First-principles data

paramontroseite vanadium dioxide (VO2) in Pnma, orthorhombic, (010)-plane biaxial strain: -1.6% by PBEsol+DMFT -> electronic specific heat coefficient 26.166 mJ/(mol K²)
Sc3Hf2ZrRu6 in Immm, orthorhombic by PBEsol+DMFT -> electronic specific heat coefficient 12.54 mJ/(mol K²)